Computed values

## intermetallic YMg3Cu3 (P6_3/m)
DFT (r2SCAN) results
colour CIELAB (L*): 87
colour CIELAB (a*): -1
colour CIELAB (b*): 6
colour CIELAB (C*): 6

## LiScO2 (lithium scandium oxide) (I4_1/amd)
DFT (r2SCAN) results
density: 3.44 g/cm³
energy above competing phases: -67 meV/atom
cohesive energy: 6.07 eV/atom

## Br4 O1 Pb1 V1 (C2)
r²SCAN+U+rVV10 results
electron mass (along b): 1.4 m_e

## BaLa2Fe2O7 (barium lanthanum iron oxide) (I4/mmm)
r²SCAN+U results
elastic constant (C11): 252 GPa
elastic constant (C12): 98.5 GPa
elastic constant (C13): 122 GPa
elastic constant (C33): 244 GPa
elastic constant (C44): 91.4 GPa
elastic constant (C66): 88.6 GPa

## ordered Cs0.5Rb1.5MgPb (Pm)
DFT (r2SCAN) results
hole mass (at 11° from [10−1]): 0.92 m_e
hole mass (along b): 2.3 m_e
hole mass (at 12° from [101]): 4.8 m_e

## β-WB, under uniaxial strain of -2.4% in the [010] direction
DFT (PBEsol) results
lowest optical phonon at the zone centre (negative if imaginary): 162.8 cm⁻¹

## HfSe2 (0001) on a BaZnO2 (10-10) substrate
r²SCAN+rVV10 with HSE06 band edges results
valence offset (film less substrate): -0.03 eV
conduction offset (film less substrate): -3.01 eV

## TaRuSb (tantalum ruthenium antimonide) (F-43m), germanium-for-antimony substitution, in the growth limit that most favours this defect
r²SCAN with HSE06 band edges results
formation energy with Fermi level in mid gap: 0.41 eV

## CaScCu2Ga2 (P-3m1)
HISS results
calculated band gap: 0.0 eV

## Mg2HgS3 (magnesium mercury sulfide) (Fdd2)
DFT (r2SCAN) results
formation energy: -1.2 eV/atom

## InO (I4/mmm), (001) surface, ending in In over 2 O
DFT (r2SCAN) results
filled surface states above valence top: 0.55 eV
tensile surface stress averaged over directions: -1.4 N/m

## CsHgNbCl6 (cesium mercury niobium chloride) (P312)
r²SCAN+rVV10 results
energy above hull: 124 meV/atom
cohesive energy: 3.32 eV/atom
density: 3.34 g/cm³
formation energy with spin-orbit coupling: -1.518 eV/atom